formula, symmetry, theory, result
trigonal Fr2LiCrF6, #164, r²SCAN with spin–orbit coupling, Cr orbital moment for magnetization along the c axis -0.024 μ_B; local orbital moment on Cr for spin quantisation along the a axis -0.025 μ_B
orthorhombic V2CrGe6, #21, r²SCAN with spin–orbit coupling, μ_orb of V (spins ∥ b) -0.006 μ_B; V orbital moment for magnetization along the c axis -0.010 μ_B
tetragonal TiVIn2, #123, r²SCAN with spin–orbit coupling, V orbital moment for magnetization along the c axis -0.041 μ_B; local orbital moment on V for spin quantisation along the a axis -0.035 μ_B
tetragonal FeRu4ZnGa2, #123, r²SCAN with spin–orbit coupling, Fe orbital moment for magnetization along the c axis 0.054 μ_B; Ru orbital moment for magnetization along the c axis -0.008 μ_B
tetragonal VPt5P, #123, r²SCAN with spin–orbit coupling, V orbital moment for magnetization along the c axis 0.097 μ_B; local orbital moment on V for spin quantisation along the a axis 0.105 μ_B
tetragonal ScCo2RhB, #123, r²SCAN with spin–orbit coupling, local orbital moment on Co for spin quantisation along the a axis 0.042 μ_B
tetragonal Hf4CoGa, #97, r²SCAN with spin–orbit coupling, Co orbital moment for magnetization along the c axis 0.074 μ_B; local orbital moment on Co for spin quantisation along the a axis 0.079 μ_B
cubic Nb6MnSn, #200, r²SCAN with spin–orbit coupling, local orbital moment on Nb for spin quantisation along the a axis -0.008 μ_B; local orbital moment on Mn for spin quantisation along the a axis -0.004 μ_B
trigonal TaNbVO6, #163, r²SCAN with spin–orbit coupling, Ta orbital moment for magnetization along [120] -0.003 μ_B; V orbital moment for magnetization along [120] -0.031 μ_B
monoclinic RbCuMnBr6, #5, r²SCAN with spin–orbit coupling, orbital moment per Cu atom for M ∥ [−0.46 0 1] 0.037 μ_B; orbital moment per Mn atom for M ∥ [−0.46 0 1] 0.034 μ_B; Cu orbital moment for magnetization along [201] 0.022 μ_B; Mn orbital moment for magnetization along [201] 0.023 μ_B
tetragonal Nb14WFe, #123, r²SCAN with spin–orbit coupling, W orbital moment for magnetization along the c axis -0.002 μ_B; local orbital moment on W for spin quantisation along the a axis -0.005 μ_B
tetragonal Ta6WFe, #139, r²SCAN with spin–orbit coupling, Fe orbital moment for magnetization along [1 −1 0] 0.057 μ_B; Fe orbital moment for magnetization along the c axis 0.065 μ_B